| Crystal | Functional | Remark | Result |
|---|---|---|---|
| MoOs/a-HfO₂ interface | r2SCAN meta-GGA | a learned potential made the glass; this method failed a lab check: effective work function on HfO₂ | gate electrode EWF 4.03 eV |
| crystalline Nb₃TiN₄/a-HfO₂ interface, with 4.5 interfacial O atoms per nm² | r2SCAN meta-GGA | a learned potential made the glass; this method failed its lab check | gate electrode EWF 4.875 eV |
| largely disordered HfRu/a-HfO₂ interface, with 7 interfacial O atoms per nm² | r2SCAN meta-GGA | a learned potential made the glass; this method failed its lab check | gate electrode EWF 4.047 eV |
| AlSn/a-SiO₂ interface | r2SCAN meta-GGA | a learned potential made the glass | gate electrode EWF 4.231 eV; work function Φ of the detached electrode 4.257 eV; work per unit area to separate the interface without relaxation 0.273 J m⁻² |
| NbRu on amorphous ZrO2 | r2SCAN meta-GGA | a learned potential made the glass; this method failed a lab check: effective work function on HfO₂ | gate electrode EWF 4.03 eV |